With DFT-HSE06, we obtain for Ca₂MnSbO₆ (C2/m) (+1.2% [001]/[010] shear strain) (remark: not the ground state) a mean nearest-neighbour distance of 1.995 Å, a shortest center-to-vertex distance in the Sb coordination polyhedron of 1.940 Å and a maximum first-shell Sb–neighbour separation r_max of 1.999 Å. Calculations on Sr5CaO6 (C2/m) with DFT-r2SCAN yield a Fröhlich coupling constant α for holes of 4.40, a h⁺ polaron binding energy of 276 meV, a m_pol (holes) of 5.0 m0 and an effective LO phonon energy ħω_LO of 59 meV.